1. Al3P2As (space group C222): DFT (PBEsol) unit cell volume 509.9 Å³, number of formula units Z 4, volume per atom 21.25 Å³
2. Ra3Sn (space group Pnma): DFT (r2SCAN) unit cell volume (Z = 4) 884.5 Å³, volume per atom 55.28 Å³
3. C2N4O4Te3 (space group C2/c): HSE06+D3 unit cell volume 981.8 Å³, number of formula units Z 4
4. Cs2PdF6 (space group Fm-3m): DFT (r2SCAN) unit cell volume (Z = 4) 725.4 Å³
5. BiGaZrO5 (space group C2): r2SCAN+rVV10 unit cell volume 2051 Å³, number of atoms in the cell 160
6. HfSnO4 (space group Cmmm): DFT (PBE) unit cell volume (Z = 2) 152.6 Å³, volume per atom 12.72 Å³
7. KSr3NbO6 (space group R-3c): DFT (r2SCAN) unit cell volume (hexagonal axes) 1009 Å³, number of atoms in the cell 66
8. Pt5CdSb (space group P4/mmm): DFT (r2SCAN) unit cell volume (7 atoms) 122.1 Å³, volume per atom 17.44 Å³
9. BaSrCaFeO5 (space group Imm2): WC (remark: doubtful) unit cell volume 245.8 Å³, number of formula units Z 2
10. fluorite-type LuH2 (space group Fm-3m): DFT (PBEsol) unit cell volume (12 atoms) 121.9 Å³, volume per atom 10.16 Å³
11. ordered Ge1.5Si1.5N4 (space group P-6): PBE+D3 unit cell volume (14 atoms) 161.5 Å³
12. wurtzite ZnS (space group P63mc): DFT (r2SCAN) unit cell volume (4 atoms) 78.35 Å³
13. Magnéli phase V4O7: r2SCAN+U unit cell volume 223.3 Å³, number of atoms in the cell 22
14. KAgTlAlS4 (space group I-4): hybrid DFT (HSE06) unit cell volume (16 atoms) 421.5 Å³
15. Y2Zn3Ga4Al (space group P-4m2): DFT (r2SCAN) unit cell volume (Z = 1) 181.1 Å³, volume per atom 18.11 Å³
16. MoRu2Co (space group Pmm2): SOGGA unit cell volume 102.8 Å³, number of atoms in the cell 8, volume per atom 12.85 Å³
17. ilmenite-type NaMnCl3: DFT (LDA) unit cell volume (hexagonal axes, 30 atoms) 638.8 Å³
18. AlInB2O6 (space group R-3): MACE-MPA-0 (machine-learned potential) unit cell volume (hexagonal axes, 30 atoms) 282.8 Å³
19. La2O (space group P4/mmm): DFT (r2SCAN) unit cell volume 69.24 Å³, number of atoms in the cell 3, volume per atom 23.08 Å³
20. InAlPAs (space group R3m): DFT (PBE) unit cell volume (hexagonal axes) 298.1 Å³, number of atoms in the cell 12
21. ZrNi9Sn2 (space group P4/mmm): DFT (r2SCAN) unit cell volume 151.6 Å³, number of atoms in the cell 12
22. VPd (space group Pnma): DFT (PBEsol) unit cell volume (16 atoms) 218.7 Å³, volume per atom 13.67 Å³
23. Zn3STe2 (space group Cmc21): Stillinger-Weber (force field) unit cell volume (Z = 4) 609.4 Å³
24. RbCoVCl6 (space group C2): r2SCAN+U+rVV10 unit cell volume (18 atoms) 493.2 Å³, volume per atom 27.40 Å³
25. LaGdCuO4 (space group I4mm): MACE-MPA-0 (machine-learned potential) unit cell volume 193.1 Å³, number of formula units Z 2
26. Sr2ZnAl (space group R3m): DFT (PBEsol) unit cell volume (hexagonal axes) 413.1 Å³, number of atoms in the cell 12
27. Tl2CdPbS4 (space group I-42m): DFT (PBEsol) unit cell volume (Z = 2) 400.2 Å³, volume per atom 25.01 Å³
28. MnPt6Ni5 (space group P4/mmm): PET-OMat-S (machine-learned potential) unit cell volume 159.1 Å³, number of atoms in the cell 12
29. Zr2WMoS8 (space group Pm): PBE+D3(BJ) unit cell volume 227.5 Å³, number of atoms in the cell 12
30. cubic Laves phase SrPd2: PET-OMat-S (machine-learned potential) unit cell volume (Z = 8) 499.7 Å³
31. rock salt LuS (space group Fm-3m): DFT (PBE) unit cell volume 156.1 Å³, number of formula units Z 4, volume per atom 19.51 Å³
32. Ca2AuAs (space group Fm-3m): hybrid DFT (HSE06) unit cell volume 383.7 Å³, number of atoms in the cell 16